First-principles data

compound, space group, case, functional, result
SnTiO4, No. 8, "aluminum substituting for titanium, site 2a at 0 0 0", r2SCAN with HSE06 band edges, PL band width W(300 K) for electron capture by the 0 state 0.68 eV
SrMgB2O5, P21/c, "Si on B's site, site 4e at 0.36 0.63 0.12", r2SCAN with HSE06 band edges, emission linewidth at room temperature for hole capture by the -1 charge state 0.96 eV